{"formula": "YNiNS", "sg": "R-3m", "xc": "HSE06+D3(BJ)", "E_form [eV/atom]": -0.8}
{"formula": "TaNbSn", "sg": "#107", "xc": "r2SCAN", "E_form [eV/atom]": -0.1}
{"formula": "Y4SiSeS2", "sg": "#10", "xc": "r2SCAN", "E_form [eV/atom]": -1.9}
{"formula": "Cd3HgS4", "sg": "Pmm2", "xc": "SCAN", "remark": "doubtful: it includes the strain energy of another functional's geometry", "E_form [eV/atom]": -0.6}
{"formula": "SrCa3Ru4O12", "sg": "#6", "xc": "r2SCAN", "E_form [eV/atom]": -2.1}
{"formula": "Ca5(PO4)3F", "sg": "P63/m", "xc": "BEEF-vdW", "E_form [eV/atom]": -3.0, "experiment": "formation enthalpy = -13843 kJ/mol for Ca10(PO4)6F2 (apatite)"}
{"formula": "MnCuPtAu", "sg": "#47", "xc": "r2SCAN", "E_form [eV/atom]": -0.4}
{"formula": "Ca3Au3Ga", "sg": "#12", "xc": "r2SCAN", "E_form [eV/atom]": -0.8}
{"formula": "Li4RuTcO6", "sg": "#5", "xc": "r2SCAN", "E_form [eV/atom]": -1.9}
{"formula": "Sc2W3O12", "sg": "#13", "xc": "r2SCAN", "E_form [eV/atom]": -2.8, "experiment": "Sc2W3O12 (Pbcn): formation enthalpy = -4657 kJ/mol, or -2.839 eV/atom"}
{"formula": "Ba4MnN4", "sg": "#2", "xc": "r2SCAN", "E_form [eV/atom]": -0.7}
{"formula": "ZrTiPbN2", "sg": "#63", "xc": "optB88-vdW", "remark": "doubtful: it includes the strain energy of another functional's geometry", "E_form [eV/atom]": -1.1}
{"formula": "Ba2SrIn", "sg": "#123", "xc": "PBEsol", "E_form [eV/atom]": -0.2}
{"formula": "Sc4Au3Zn", "sg": "#166", "xc": "r2SCAN", "E_form [eV/atom]": -0.8}
{"formula": "C20H32Cl9In3P4", "sg": "#1", "xc": "r2SCAN+rVV10", "E_form [eV/atom]": -0.4}
{"formula": "PtTe", "sg": "R-3m", "xc": "revPBE", "E_form [eV/atom]": -0.3}
{"formula": "Rb3CuBr5", "sg": "#72", "xc": "r2SCAN+rVV10", "E_form [eV/atom]": -1.5}
{"formula": "CdBe7S5Se3", "sg": "#156", "xc": "r2SCAN", "E_form [eV/atom]": -1.0}
{"formula": "MnV2Mo", "sg": "#71", "xc": "mBEEF", "remark": "doubtful: it includes the strain energy of another functional's geometry", "E_form [eV/atom]": -0.1}
{"formula": "Hg2SnGeP4", "sg": "I-4", "xc": "mBEEF", "E_form [eV/atom]": 0.0}
{"formula": "Ta4Te5Se3", "sg": "Cm", "xc": "SOGGA", "remark": "doubtful: it includes the strain energy of another functional's geometry", "E_form [eV/atom]": -0.5}
{"formula": "InNi2Ga", "sg": "P4/mmm", "xc": "vdW-DF2", "E_form [eV/atom]": 0.0}
{"formula": "NaScVCl6", "sg": "#163", "xc": "r2SCAN+U", "E_form [eV/atom]": -2.1}
{"formula": "La2YLu3O9", "sg": "P3m1", "xc": "HSE06", "E_form [eV/atom]": -3.5}